a-Si12C55H33 (at.%, ρ = 2.372 g/cm³) by r2SCAN+rVV10 (remark: a learned potential made the glass) → elastic modulus 204.503 GPa, mean coordination 3.653, mean bond length 1.672 angstrom, energy of formation from the elements 0.274 eV per atom, pressure P 12.502 GPa
a-Si67C11H22 (at.%, ρ = 1.996 g/cm³) by r2SCAN+rVV10 (remark: a learned potential made the glass) → elastic modulus 82.864 GPa, mean bond length 2.274 angstrom, energy of formation from the elements 0.222 eV per atom, pressure P -1.792 GPa
amorphous C61B19H12N8 at 2.647 g/cm³ by r2SCAN+rVV10 (remark: a learned potential made the glass) → elastic modulus 382.924 GPa, mean coordination 3.475, mean bond length 1.510 angstrom, energy of formation from the elements 0.245 eV per atom, pressure P 13.346 GPa
a-Si44N25H31 (at.%, ρ = 2.262 g/cm³) by r2SCAN+rVV10 (remark: a learned potential made the glass) → elastic modulus 105 GPa, mean bond length 1.940 angstrom, energy of formation from the elements -0.388 eV per atom, pressure P 2.3 GPa
a-Si55C35H10 (at.%, ρ = 2.130 g/cm³) by r2SCAN+rVV10 (remark: a learned potential made the glass) → elastic modulus 122.299 GPa, mean bond length 2.003 angstrom, energy of formation from the elements 0.263 eV per atom, pressure P -3.929 GPa
amorphous B61C21N18 at 2.033 g/cm³ by r2SCAN+rVV10 (remark: a learned potential made the glass) → elastic modulus 204.802 GPa, mean coordination 3.733, mean bond length 1.611 angstrom, energy of formation from the elements -0.100 eV per atom, pressure P -4.127 GPa